Simulation summary

Calculations on Sc4RhAu2Ga (R-3m, #166) with DFT-r2SCAN yield a formation energy of -0.86 eV per atom. With DFT-HSE06, we obtain for CeGdOs2P2O2 (P4mm, #99) a computed band gap of 0.00 eV.